Computed values

With r2SCAN+rVV10 with HSE06 band edges, we obtain for tetragonal Rb₂HgO₂ (101)/orthorhombic CsS (101) a valence-band offset (Rb₂HgO₂ minus CsS) of -0.949 eV and a conduction-band offset (Rb₂HgO₂ minus CsS) of -0.259 eV.
Calculations on rhombohedral Bi₂Se₃ (0001)/cubic PbF₂ (111) with r2SCAN+rVV10 with HSE06 band edges yield a valence-band offset (Bi₂Se₃ minus PbF₂) of 1.54 eV and a conduction-band offset (Bi₂Se₃ minus PbF₂) of -3.66 eV.
Calculations on cubic GaAs (110)/rhombohedral BaTiO₃ (112̄0) with r2SCAN+rVV10 with HSE06 band edges yield a valence-band offset (GaAs minus BaTiO₃) of 3.55 eV and a conduction-band offset (GaAs minus BaTiO₃) of 1.19 eV.
Calculations on Pmc21 InGaN2(010) [wurtzite (10-10)] on Fm-3m CaO(100) with r2SCAN+rVV10 with HSE06 band edges yield a valence-band offset (InGaN₂ minus CaO) of 0.971 eV and a conduction-band offset (InGaN₂ minus CaO) of -2.75 eV.
With r2SCAN+rVV10 with HSE06 band edges, we obtain for rhombohedral Al₂O₃ (011̄2)/HfO₂ (001) (Pbca) a valence-band offset (Al₂O₃ minus HfO₂) of -0.282 eV and a conduction-band offset (Al₂O₃ minus HfO₂) of 1.90 eV.
With r2SCAN+rVV10 with HSE06 band edges, we obtain for tetragonal AlInAs₂ (001) [zincblende (100)]/cubic PtP₂ (100) a valence-band offset (AlInAs₂ minus PtP₂) of -0.37 eV and a conduction-band offset (AlInAs₂ minus PtP₂) of -0.73 eV.
Calculations on monoclinic ScAl₃N₄ (010) [wurtzite (11-20)]/tetragonal Bi₂O₂Te (112) with r2SCAN+rVV10 with HSE06 band edges yield a valence-band offset (ScAl₃N₄ minus Bi₂O₂Te) of -1.65 eV.
With r2SCAN+rVV10 with HSE06 band edges, we obtain for cubic InP (100)/tetragonal SnO (001) a valence-band offset (InP minus SnO) of -0.767 eV and a conduction-band offset (InP minus SnO) of 0.373 eV.
With r2SCAN+rVV10 with HSE06 band edges, we obtain for cubic AlSb (110)/monoclinic Ga₂Se₃ (010) a valence-band offset (AlSb minus Ga₂Se₃) of 0.631 eV and a conduction-band offset (AlSb minus Ga₂Se₃) of 0.129 eV.
With r2SCAN+rVV10 with HSE06 band edges, we obtain for orthorhombic OsP₂ (101)/hexagonal LaSeF (101̄0) a valence-band offset (OsP₂ minus LaSeF) of 0.49 eV and a conduction-band offset (OsP₂ minus LaSeF) of -0.58 eV.
Calculations on P-3m1 BaMg2P2(0001) on P-3m1 BaMg2Bi2(0001) with r2SCAN+rVV10 with HSE06 band edges yield a valence-band offset (BaMg₂P₂ minus BaMg₂Bi₂) of -1.14 eV and a conduction-band offset (BaMg₂P₂ minus BaMg₂Bi₂) of 0.05 eV.
With r2SCAN+rVV10 with HSE06 band edges, we obtain for cubic MgO (100)/orthorhombic Ca₂Ge (100) a valence-band offset (MgO minus Ca₂Ge) of -4.41 eV and a conduction-band offset (MgO minus Ca₂Ge) of 1.59 eV.
Calculations on trigonal BaMg₂As₂ (0001)/cubic KF (100) with r2SCAN+rVV10 with HSE06 band edges yield a valence-band offset (BaMg₂As₂ minus KF) of 6.66 eV and a conduction-band offset (BaMg₂As₂ minus KF) of -0.162 eV.
Calculations on orthorhombic TlI (001)/cubic GaAs (110) with r2SCAN+rVV10 with HSE06 band edges yield a valence-band offset (TlI minus GaAs) of -1.27 eV and a conduction-band offset (TlI minus GaAs) of -0.328 eV.
With r2SCAN+rVV10 with HSE06 band edges, we obtain for hexagonal GaN (0001)A/hexagonal GaS (0001), lattice match 2 a valence-band offset (GaN minus GaS) of -1.81 eV and a conduction-band offset (GaN minus GaS) of -0.885 eV.
With r2SCAN+rVV10 with HSE06 band edges, we obtain for tetragonal CdZnTe₂ (100) [zincblende (110)]/orthorhombic RuAl₂ (111) a valence-band offset (CdZnTe₂ minus RuAl₂) of -1.07 eV and a conduction-band offset (CdZnTe₂ minus RuAl₂) of -0.133 eV.
With r2SCAN+rVV10 with HSE06 band edges, we obtain for cubic GaAs (110)/cubic CdS (110) a valence-band offset (GaAs minus CdS) of 1.39 eV.
With r2SCAN+rVV10 with HSE06 band edges, we obtain for cubic NaI (100)/cubic SrSe (100) a valence-band offset (NaI minus SrSe) of -0.873 eV and a conduction-band offset (NaI minus SrSe) of 0.656 eV.
Calculations on cubic RuSi (100)/trigonal GeO₂ (101̄1) with r2SCAN+rVV10 with HSE06 band edges yield a valence-band offset (RuSi minus GeO₂) of 3.93 eV and a conduction-band offset (RuSi minus GeO₂) of -0.81 eV.
Calculations on cubic KH (100)/hexagonal CuAlO₂ (101̄0) with r2SCAN+rVV10 with HSE06 band edges yield a valence-band offset (KH minus CuAlO₂) of 0.386 eV and a conduction-band offset (KH minus CuAlO₂) of 1.39 eV.
Calculations on rhombohedral Ba₃P₂O₈ (011̄5)/tetragonal CuInSe₂ (103) with r2SCAN+rVV10 with HSE06 band edges yield a valence-band offset (Ba₃P₂O₈ minus CuInSe₂) of -3.26 eV and a conduction-band offset (Ba₃P₂O₈ minus CuInSe₂) of 3.05 eV.
Calculations on trigonal BaSb₂O₆ (101̄1)/tetragonal ZrO₂ (001) with r2SCAN+rVV10 with HSE06 band edges yield a valence-band offset (BaSb₂O₆ minus ZrO₂) of -0.321 eV and a conduction-band offset (BaSb₂O₆ minus ZrO₂) of -1.15 eV.
Calculations on rhombohedral AlF₃ (112̄0)/monoclinic HfO₂ (101̄) with r2SCAN+rVV10 with HSE06 band edges yield a valence-band offset (AlF₃ minus HfO₂) of -4.31 eV and a conduction-band offset (AlF₃ minus HfO₂) of 0.77 eV.
Calculations on Fm-3m SrF2(110) on Pm-3m SrTiO3(110) with r2SCAN+rVV10 with HSE06 band edges yield a valence-band offset (SrF₂ minus SrTiO₃) of -3.26 eV and a conduction-band offset (SrF₂ minus SrTiO₃) of 2.48 eV.